At the r2SCAN+SOC level, n-type carriers in Ba2HoNbO6 (space group Fm-3m, no. 225) shows a maximum PF/τ at 300 K of 36 ×10¹⁰ W/(m K² s), a maximum PF/τ at 600 K of 71 ×10¹⁰ W/(m K² s) and a maximum PF/τ at 900 K of 100 ×10¹⁰ W/(m K² s).
At the r2SCAN level, Tl2AlF5 (space group Cmcm) shows a peak center of the strongest Raman line of 510 cm-1, an area fraction of the most intense Raman line in per cent of 63, a scattering efficiency per unit path length and solid angle of the strongest Raman peak of 17 ×10⁻⁹ per cm per sr, a total Raman efficiency S_tot of 26 ×10⁻⁹ per cm per sr and an average electronic contribution to the dielectric constant of 2.64.
According to PBEsol, Rh2O3(II)-type In2O3 (+1.2% shear strain between [001] and [010]) (remark: doubtful) has a harmonic mean of the directional hole effective masses of 2.002 m_0.
According to r2SCAN+rVV10, Tl4Ce3InS8 (space group R-3m, no. 166) has a magnetisation μ_0M of 0.026 T and a Fermi-level spin polarization of 24 %.
According to r2SCAN+rVV10 shifted to the HSE06 gap, AsTeS2 (space group P1, no. 1) has a calculated absorption onset relative to the band gap of 0.08 eV, a direct-transition absorption onset at α = 10 × 10⁴ cm⁻¹ of 1.83 eV and an ideal PCE at 0.5 μm absorber thickness (direct transitions only) of 28.7 %.
According to r2SCAN+rVV10, Cd(0001)/TaN(10−10) (tungsten carbide type) has a work of separation of 0.950 J/m2, a W_ad (capped at 2γ_metal) of 0.919 J/m2, a wetting angle θ of 0 deg and an interface spacing of 2.63 Å.
At the r2SCAN+U level, Sr4CoSbO8 (space group Cmmm) shows a bulk modulus B_0 of 116 GPa.
According to r2SCAN, a self-trapped electron in Cu2MgSiS4 (space group Pmn21) (remark: no self-trapped carrier was found) has a self-trapping energy E_ST of 0.00 eV.
At the r2SCAN+SOC level, Ti2VPt9 (space group P4/mmm, no. 123) shows an orbital contribution to the V magnetic moment with spins oriented along the a axis of 0.009 μ_B.
At the r2SCAN shifted to the HSE06 gap level, SrO2 (space group C2/c, no. 15) shows a direct-transition absorption onset at α = 1 × 10⁴ cm⁻¹ of 5.52 eV, a calculated absorption onset relative to the band gap of 0.42 eV, a direct-transition absorption onset at α = 10 × 10⁴ cm⁻¹ of 5.73 eV, a direct contribution to the absorption coefficient at 589 nm of 0.00 per μm and an ideal PCE at 0.5 μm absorber thickness (direct transitions only) of 0.0 %.
According to SevenNet-l3i5 (machine-learned potential), Rb2TaBr6 (space group Fm-3m, no. 225) has a min. optical phonon freq. at Γ (imag. as negative) of 15.70 cm-1.
According to r2SCAN+rVV10, FrNa2SbS4 (space group I-42m, no. 121) has a zz component of the Sb electric-field-gradient tensor in its principal axis system of -0.41 ×10²¹ V/m², an EFG asymmetry parameter η at the Sb site of 0.00, a magnitude of the Sb quadrupole coupling constant of 5.34 MHz, a highest NQR transition frequency for Sb of 1.60 MHz, a zz component of the S electric-field-gradient tensor in its principal axis system of 19.3 ×10²¹ V/m² and an EFG asymmetry parameter η at the S site of 0.12.
At the HSE12 level, HfV2B6 (space group P6/mmm, no. 191) shows a calculated electronic band gap of 0.0 eV.
At the r2SCAN level, Co5NiPt4 (space group Pmmm, no. 47) shows a ħω_p of 5.63 eV, an rms electron group velocity at E_F of 4.98 ×10⁵ m/s, a ρλ of 9.90 ×10⁻¹⁶ Ω m², a minimum unscreened plasma frequency of 5.06 eV, a largest principal plasma frequency of 6.50 eV and a ρ × λ (best axis) of 6.61 ×10⁻¹⁶ Ω m².
According to r2SCAN, Sr2InVO6 (space group Fm-3m, no. 225) has an elastic modulus c11 of 295 GPa, an elastic modulus c12 of 104 GPa and an elastic modulus c44 of 75.4 GPa.
At the r2SCAN level, MnIr2Zn (space group Fm-3m, no. 225) shows a G of 107 GPa, a Young's modulus of 278 GPa, a transverse contraction ratio of 0.30, a crystallographic density D_x of 15.4 g/cm^3, a modulus of hydrostatic compression of 232 GPa and an A_U of 1.2.